Mo2BC (space group Cmcm) was studied in r2SCAN meta-GGA, where its total magnetic moment equals 0.00 μB/formula unit.
orthorhombic CuGe₂Hf₂Zn (space group Pmc2₁, No. 26) was studied in r2SCAN meta-GGA, where its total magnetic moment equals 0.00 μB per formula unit.
Within HSE06 hybrid DFT, tetragonal Mg₂O₄V (space group I4₁/amd, No. 141) (remark: the magnetic order is undecided) is found to have a magnetic moment of 1.00 μB per formula unit.
orthorhombic BCoFe (space group Fmmm, No. 69) was studied in DFT (PBEsol), where its total spin moment equals 2.79 μB per formula unit.
tetragonal O₂Rb (space group I4/mmm, No. 139) was studied in DFT (PBE), where its net moment m per formula unit equals 1.00 μ_B.
trigonal KO₁₂Pb₃SnV₃ (space group P3̄, No. 147) was studied in r2SCAN meta-GGA, where its magnetic moment per formula unit equals 0.00 μB.
Within HSE06 hybrid DFT, hexagonal AsFe₃ (space group P6₃/mmc, No. 194) is found to have a magnetic moment of 8.75 μB/formula unit.
Cr3GeC (space group Cmcm) was studied in DFT (PBE), where its magnetic moment equals 0.00 μB per formula unit.
Ti2PdAl3 (space group R-3m) was studied in HSE12s (remark: another spin order may be lower), where its net moment equals 2.72 μB/formula unit.
Within r2SCAN meta-GGA, orthorhombic Cu₂V (space group Cmme, No. 67) is found to have a net moment of 0.00 μB/formula unit.
Within r2SCAN+rVV10, triclinic Au₂O₁₂S₃ (space group P1̄, No. 2) is found to have a magnetic moment of 0.00 μB per formula unit.
tetragonal B₂CuFeSr (space group I4̄m2, No. 119) was studied in DFT-LDA, where its magnetic moment per formula unit equals 0.00 μB.
tetragonal Ge₃Ta₅ (space group I4/mcm, No. 140) was studied in r2SCAN meta-GGA, where its total magnetic moment equals 0.00 μB per formula unit.
orthorhombic Br₂Cl₂Re (space group Fdd2, No. 43) was studied in r2SCAN+rVV10, where its net moment m per formula unit equals 0.00 μ_B.
Li3SbNi2O6 (space group C2/c) was studied in DFT (PBEsol) (remark: another spin order may be lower), where its net moment m per formula unit equals 4.00 μ_B.
trigonal Co₂Mo₃Nb₄ (space group P3̄m1, No. 164) was studied in r2SCAN+rVV10 (remark: another spin order may be lower), where its total spin moment per formula unit equals 3.35 μB.
Within DFT (PBEsol), cubic Fe₃Si (space group Pm3̄m, No. 221) is found to have a magnetic moment of 6.05 μB/formula unit.
tetragonal AgHg₂InSe₄ (space group I4̄, No. 82) was studied in r2SCAN+rVV10, where its total magnetic moment per formula unit equals 0.00 μB.
Within r2SCAN+U, triclinic CaFe₄O₁₆P₄ (space group P1, No. 1) is found to have a total magnetic moment of 0.00 μB/formula unit.
Within DFT (PBEsol), rhombohedral Ta₆W (space group R3̄, No. 148) is found to have a net magnetic moment of 0.00 μB per formula unit.
UPt2 (space group Cmcm) was studied in rVV10 (remark: other calculations of this phase find no net moment), where its total magnetic moment equals 1.25 μB per formula unit.
Within DFT (PBEsol), trigonal Ag₂Cl₆Hf (space group P3̄1m, No. 162) is found to have a total magnetic moment per formula unit of 0.00 μB.
cubic Fe₂KO₄Rb (space group F4̄3m, No. 216) was studied in r2SCAN meta-GGA, where its magnetic moment equals 0.00 μB per formula unit.
GaGeTe (space group R-3m) was studied in r2SCAN+rVV10, where its magnetic moment per formula unit equals 0.00 μB.
orthorhombic AgC₂Co (space group Amm2, No. 38) was studied in DFT (PBE) (remark: another spin order may be lower), where its net moment m per formula unit equals 1.36 μ_B.
tetragonal CMnTh (space group P4₂/mmc, No. 131) was studied in r2SCAN meta-GGA, where its net magnetic moment equals 0.00 μB per formula unit.
Within r2SCAN meta-GGA, Ca2PdIn3 (space group Cm) is found to have a total magnetic moment per formula unit of 0.00 μB.
orthorhombic Cs₃F₅Pd (space group Pnma, No. 62) was studied in r2SCAN+rVV10, where its total magnetic moment per formula unit equals 0.00 μB.
TiVSnC (space group P-3m1) was studied in r2SCAN meta-GGA, where its total spin moment equals 0.00 μB per formula unit.
Within revPBE, monoclinic BrCeCl₂ (space group Pm, No. 6) (remark: another spin order may be lower) is found to have a net moment m per formula unit of 1.0 μ_B.
Within HSE06 hybrid DFT, orthorhombic Ba₂Lu₂O₅ (space group Pbam, No. 55) is found to have a magnetic moment per formula unit of 0.00 μB.
monoclinic O₁₇Rb₄Si₄U₃ (space group C2/m, No. 12) was studied in r2SCAN+U, where its magnetic moment equals 0.00 μB per formula unit.